Calculated properties

| formula | functional | volume of the conventional unit cell (16 atoms) [Å³] |
|---|---|---|
| famatinite (Cu3SbS4) | r²SCAN+rVV10 | 305.9 |